First-principles data

- HfZrSb [Pnma]: r2SCAN absorptive part ε2 of the interband dielectric function averaged from 800 to 2500 nm 33
- intermetallic La2ZnSnBi3 [P-4m2]: r²SCAN+rVV10 absorptive part ε2 of the interband dielectric function averaged from 800 to 2500 nm 26
- cubic praseodymium dihydride: r2SCAN absorptive part ε2 of the interband dielectric function averaged from 800 to 2500 nm 0.00
- Sc6Se5Si [C2/m]: r2SCAN absorptive part ε2 of the interband dielectric function averaged from 800 to 2500 nm 17
- CeAu2In [Fm-3m]: r2SCAN absorptive part ε2 of the interband dielectric function averaged from 800 to 2500 nm 46
- Ti3TaSn2C2 [P3m1]: r2SCAN absorptive part ε2 of the interband dielectric function averaged from 800 to 2500 nm 31
- intermetallic Ba2AgZn3Bi4 [P-4m2]: r²SCAN+rVV10 absorptive part ε2 of the interband dielectric function averaged from 800 to 2500 nm 13
- intermetallic Cu2TiIn [P63/mmc]: r2SCAN absorptive part ε2 of the interband dielectric function averaged from 800 to 2500 nm 27
- intermetallic Ag2Au3 [C2/m]: r2SCAN absorptive part ε2 of the interband dielectric function averaged from 800 to 2500 nm 16
- intermetallic Ta2Pd8Ga [Immm]: r2SCAN absorptive part ε2 of the interband dielectric function averaged from 800 to 2500 nm 27
- La5AgTe4 (lanthanum silver telluride) [Immm]: r²SCAN+rVV10 absorptive part ε2 of the interband dielectric function averaged from 800 to 2500 nm 25
- NiHfTe (nickel hafnium telluride) [Cmcm]: r²SCAN+rVV10 absorptive part ε2 of the interband dielectric function averaged from 800 to 2500 nm 7.9
- Sc3RuPt2Ge3 (scandium ruthenium platinum germanide) [Amm2]: r2SCAN absorptive part ε2 of the interband dielectric function averaged from 800 to 2500 nm 22
- intermetallic Hf3CuZn2 [P4/mmm]: r2SCAN absorptive part ε2 of the interband dielectric function averaged from 800 to 2500 nm 30
- TiIrSi [P-62m]: r2SCAN absorptive part ε2 of the interband dielectric function averaged from 800 to 2500 nm 30
- CaRh4O8 (calcium rhodium oxide) [R-3m]: r2SCAN absorptive part ε2 of the interband dielectric function averaged from 800 to 2500 nm 2.9